Simulation summary

Task: estimate the r2SCAN+U+rVV10 result for SrPb3Fe4O4(BO3)4 in #6.
Answer: cell volume V 338.0 Å³ and number of formula units Z 1

Task: estimate the r2SCAN result for simple hexagonal tin.
Answer: unit cell volume 27.51 Å³ and number of atoms in the cell 1

Q: What does PBEsol give for MgCd2ZnSe4 in #111?
A: The cell volume V is 208.7 Å³ and the number of formula units Z is 1.

Task: estimate the LDA result for B2SbAs in #115.
Answer: cell volume 184.4 Å³ and number of atoms in the cell 12

Task: estimate the PET-OMat-S+D3(BJ) (machine-learned potential) result for MgZn3S3Se in R3m.
Answer: volume of the unit cell (hexagonal axes) 502.2 Å³, number of formula units Z 3 and volume per atom 20.92 Å³

Q: What does optB88-vdW give for TiPdAl in P63/mmc?
A: The unit cell volume is 92.08 Å³ and the number of formula units Z is 2.

Task: estimate the r2SCAN result for Ba2ScO3Br in #129.
Answer: cell volume V 276.1 Å³ and number of formula units Z 2

Q: What does r2SCAN give for W2FeB2 in Immm?
A: The unit-cell volume (Z = 2) is 103.2 Å³.

Q: What does PET-OMAD-S+D3(BJ) (machine-learned potential) give for SrSb2SnO6 in #146 (remark: doubtful: it relaxed to a cell whose proportions differ from the given one's by over 8%)?
A: The unit cell volume (hexagonal axes, Z = 3) is 440.5 Å³.

Task: estimate the r2SCAN result for KBa3SrSiS4 in #82.
Answer: cell volume 2636 Å³ and number of atoms in the cell 80

Q: What does PET-OMat-S+D3(BJ) (machine-learned potential) give for Li3VO4 in Pmn21?
A: The volume of the unit cell (Z = 2) is 167.5 Å³.

Task: estimate the SevenNet-0 (machine-learned potential) result for InAu2Bi in #59 (remark: doubtful: it relaxed to a cell whose proportions differ from the given one's by over 8%).
Answer: conventional cell volume (Z = 2) 199.7 Å³